Calculated properties

P4/mmm SrNb4O6(001)/Fm-3m MgO(100) junction / r2SCAN+rVV10 (remark: this method failed a lab check: work of separation) / work of separation: 1.94 J/m²
Y5Si0.75In2.25 (#193), disordered solid solution / DFT-r2SCAN / formation energy: -0.59 eV/atom
ordered CsMg0.5Cd0.5Sb (#115) / DFT-r2SCAN / bulk modulus: 19 GPa
Mn2Pt5Al (#55) / DFT-r2SCAN / net magnetic moment: 0.00 μB/atom
BaSb2S4 (#9) / r2SCAN+rVV10 / hole mass (at 4° from a): 1.1 m_e / hole mass (along b): 1.6 m_e / hole mass (at 4° from the normal to the ab plane): 2.8 m_e
Hf3Zr3TiN8 (#166) / DFT-r2SCAN / volume: 12.1 Å³/atom
YScPdZn (#99) / DFT-r2SCAN / unscreened plasma energy of free electrons: 4.43 eV / least unscreened plasma energy over polarisations: 3.94 eV / lowest plasmon: 12.30 eV / plasmonic quality −ε1/ε2 at 633 nm: 0.55 / sunlight absorbed by an opaque piece: 41 % / daylight through a 10 nm film: 44 %
AmMo2O7F (#13) / DFT-r2SCAN / formation energy: -2.54 eV/atom
YPd2Cu3 (#191) / DFT-r2SCAN / unscreened plasma energy of free electrons: 4.60 eV / least unscreened plasma energy over polarisations: 4.26 eV / plasmonic quality −ε1/ε2 at 633 nm: 0.47 / sunlight absorbed by an opaque piece: 34 % / daylight through a 10 nm film: 33 % / width of hyperbolic range: 0.00 eV
InSe monolayer in contact with NbC(100) / r2SCAN+rVV10 / unrelaxed work of separation: 0.512 J/m² / spacing: 3.09 Å / work function of the contact: 3.66 eV / change of vacuum level on adding the sheet: 0.466 eV
Ag3IrF6 (#14) / DFT-r2SCAN / hole mass (at 5° from the normal to the ab plane): 8.6 m_e / hole mass (at 5° from a): 16 m_e / hole mass (along b): 17 m_e
CuIn2 (#15) / DFT-r2SCAN / absorption of a small sphere in water (400 to 700 nm): 7.2 μm²/μm³ / absorption of a small sphere in water (700 to 1350 nm): 2.2 μm²/μm³